Ca3Ni2Pt7 in R-3m, no. 166 | r2SCAN meta-GGA (remark: metallic, and in good metals electrons carry most of the heat) | B/G ratio 2.32 | longitudinal wave speed cL 4.37 km/s | shear-wave speed cs 2.28 km/s | average sound velocity 2.56 km/s | Debye temperature (ΘD) 293 K | minimum lattice thermal conductivity κ_min 0.74 W/(m·K)
BaAl2Sn2 in P4/nmm, neutral Ba vacancy, 30-atom cell | r2SCAN+SOC | average DOS within approximately ±0.4 eV of the Fermi level 0.311 states/eV per atom
Ag2BaGeS4(110) [I-42m] on top of ZrO2(100) [P42/nmc] | r2SCAN+rVV10 | work of separation 0.85 J/m^2 | shortest interatomic distance across the interface 2.21 angstrom | interface dipole Δ 0.87 eV
BiTeI in P21/m, Sn on Bi's site | r2SCAN+rVV10 with HSE06 band edges | no. of unpaired electrons for defect charge +1 0.00 | no. of unpaired electrons for defect charge 0 1 | no. of unpaired electrons for defect charge -1 0.00
chalcopyrite CdGeAs2, temperature: 300 | r2SCAN meta-GGA | maximum directional lattice thermal conductivity at room temperature from the Boltzmann transport equation with r2SCAN 7.36 W/(m·K) | directionally averaged lattice thermal conductivity κl at room temperature for a monoisotopic composition (Peierls–Boltzmann equation, r2SCAN) 7.38 W/(m·K) | four-phonon contribution to the total scattering rate of heat-carrying phonons at room temperature (r2SCAN) 13 % | thermal-conductivity-weighted median phonon mean free path at room temperature from r2SCAN BTE calculations 244.8 nm | κ_lat along the a axis at room temperature from the phonon Boltzmann equation in r2SCAN 7.27 W/(m·K) | BTE-calculated b-direction phonon thermal conductivity κph at room temperature in r2SCAN 7.27 W/(m·K); vs experiment: thermal conductivity = 4.18 W/(m K) (single crystal, in the basal plane)
NaVTe2 in C2/m | r2SCAN+rVV10 | bulk resistivity times mean free path along the axis where the product is largest 274 ×10⁻¹⁶ Ω m² | transport spin polarization Pt -4 %
glassy Al38.8Sc4.3O41.6N15.4 | r2SCAN+rVV10 (remark: a learned potential made the glass; this method failed its lab check; its conductivities tend to be low) | Allen–Feldman thermal conductivity κAF at T = 600 K 1.83 W/(m·K)
AcCmN2 in R-3m, no. 166 | r2SCAN meta-GGA | minimum Cm–N interatomic distance 2.58 angstrom | shortest Ac–N bond length 2.71 angstrom
delta-TiN | HSEsol | elastic constant C33 694 GPa | elastic constant C44 192 GPa | elastic constant C66 192 GPa; vs experiment: C44 = 163 GPa (cubic)
Hf3PdO in Cmcm, no. 63 | PET-OMat-S (machine-learned potential) | modulus of rigidity (Hill average) 64.95 GPa | Young's modulus (Voigt–Reuss–Hill average) 171.7 GPa | isotropic Poisson ratio (VRH) 0.322 | longitudinal acoustic velocity (polycrystalline average) 4.333 km/s | shear sound speed (polycrystalline) 2.222 km/s | Debye temperature derived from elastic moduli 290.4 K
Sr4Pt3Ga in Pmm2, no. 25 | r2SCAN meta-GGA | bulk modulus K 47 GPa
Ti3ZnAl3Si2 in P-62m, no. 189 | PBEsol+SOC | average DOS within approximately ±0.2 eV of the Fermi level 0.648 states/eV per atom
La4Co2Cu in Cmcm, no. 63 | r2SCAN meta-GGA | interband contribution to ε2 at 0.5 eV 96 | interband contribution to ε2 at 0.75 eV 58 | interband contribution to ε2 at 1 eV 38 | interband contribution to ε2 at 1.25 eV 34 | interband contribution to ε2 at 1.5 eV 33 | interband contribution to ε2 at 2 eV 23
LaBiO2Te in P21/m, no. 11 | r2SCAN meta-GGA | volume per atom 23.3 Å3/atom
V12Al3As in Pmmm | r2SCAN meta-GGA | vanadium 3d density of states at the Fermi energy per eV per vanadium atom 1.37 | aluminum 3p density of states at the Fermi energy per eV per aluminum atom 0.34 | arsenic 4s density of states at the Fermi energy per eV per arsenic atom 0.017 | arsenic 4p density of states at the Fermi energy per eV per arsenic atom 0.12
CeY3Ag2 in P4/mmm, no. 123 | DFT-LDA (remark: doubtful: the average over energy may be far from the value at the Fermi level itself, and can even change the other way) | average DOS within approximately ±0.4 eV of the Fermi level 1.731 states/eV per atom
CoAuS2 in P63/mmc, no. 194, electrons | r2SCAN + spin-orbit coupling (remark: The undoped crystal's own electrons and holes change the coefficient by 10 μV/K or more up to 10¹⁹ per cm³ at 600 K and up to 10²⁰ at 900 K, and the second set's often at heavier doping and lower temperature too. Those values hang on the gap, and on giving electrons and holes the same relaxation time. r2SCAN usually makes a gap too narrow. HSE06 gives these bands a gap of 1.17 eV) | Seebeck coefficient S at room temperature and doping concentration 1e+18 cm⁻³ -590 μV K⁻¹ | Seebeck coefficient S at room temperature and doping concentration 1e+19 cm⁻³ -393 μV K⁻¹ | Seebeck coefficient S at room temperature and doping concentration 1e+20 cm⁻³ -205 μV K⁻¹ | Seebeck coefficient S at room temperature and doping concentration 1e+21 cm⁻³ -84 μV K⁻¹
Tl2CdSiTe4 in I-42m | r2SCAN+rVV10 | in-plane (ab) electron effective mass 0.43 m0 | effective mass of electrons along the crystallographic c axis 0.90 m0
SrCaF4 in R-3m, interstitial Sr | r2SCAN with HSE06 band edges (remark: further charges may be stable) | no. of unpaired electrons for defect charge +2 0.00 | no. of unpaired electrons for defect charge +1 1 | no. of unpaired electrons for defect charge 0 0.00
Gd0.75Ho0.25TaO4 in P2/c, no. 13, random alloy | r2SCAN meta-GGA | average magnitude of the local Gd spin moment (atomic spheres, Ho 4f moments excluded) 6.87 μ_B
melt-quenched amorphous Fe7Hf2W | r2SCAN meta-GGA (remark: a learned potential made the glass; some cells are partly ordered) | mass density 11.0 g/cm^3
Ir4Ge3Si in Pm, no. 6 | r2SCAN meta-GGA | C46 -1.2 GPa
Hf4PdN2 in Cmcm, no. 63 | r2SCAN meta-GGA | mean imaginary part of the interband dielectric function from 800 to 2500 nm 31
BaMg2N2 in P-3m1, no. 164 | r2SCAN+rVV10 | bulk modulus K 94 GPa